DFT results

Ti$_4$Ir intermetallic [I4/m, #87] by SG4 → cell volume V (10 atoms) 155.5 Å³, volume per atom 15.55 Å³
BaCuCoAs2 [F222] by PBEsol → cell volume V (20 atoms) 391.4 Å³
Fr$_4$BiAsP$_4$ [Fmm2, #42] by PET-MAD-S 1.6 (machine-learned potential) → unit cell volume (Z = 4) 1639 Å³, volume per atom 40.99 Å³
Nb$_3$Fe$_3$Ni$_3$In$_2$Ga [Imm2, #44] by HSE06 (remark: doubtful: the cell isn't fully relaxed) → cell volume V 348.1 Å³, number of atoms in the cell 24
ZnGa$_2$O$_4$ spinel by r2SCAN → volume of the unit cell (56 atoms) 581.8 Å³
YBS3 [C2/m] by HSE06 → cell volume V 361.4 Å³, number of formula units Z 4
indium niobium oxide InNbO$_4$ [Cmc2$_1$, #36] by SevenNet-0 (machine-learned potential) → unit-cell volume (Z = 4) 330.5 Å³
Ge$_2$SSe [Pmc2$_1$, #26] by LDA → cell volume 161.0 Å³, number of formula units Z 2
Ni$_2$BC [Cc, #9] by PET-OMat-S (machine-learned potential) → conventional cell volume 267.1 Å³, number of atoms in the cell 32, volume per atom 8.348 Å³
Ti$_3$Ni$_3$PtBi$_4$ intermetallic [Cm, #8] by SevenNet-0+D3(BJ) (machine-learned potential) → conventional cell volume (22 atoms) 440.1 Å³
niobium oxide Nb$_4$O$_5$ [P4$_2$/nmc, #137] by r2SCAN → conventional cell volume 213.5 Å³, number of formula units Z 2
Zr$_4$Ni intermetallic [I4/mmm, #139] by r2SCAN → volume of the unit cell (10 atoms) 203.7 Å³
Nb4V2Si5 [Ibam] by PBE → unit cell volume 653.4 Å³, number of formula units Z 4, volume per atom 14.85 Å³
hafnium tantalum oxide HfTaO$_4$ [C2/m, #12] by PBEsol → unit cell volume 328.5 Å³, number of atoms in the cell 24
vanadium nitride V$_2$N [P4$_2$/mnm, #136] by r2SCAN → unit-cell volume 63.62 Å³, number of formula units Z 2, volume per atom 10.60 Å³
Lu6IrO12 [R-3] by MACE-MPA-0+D3(BJ) (machine-learned potential) → cell volume V (hexagonal axes) 718.9 Å³, number of formula units Z 3, volume per atom 12.61 Å³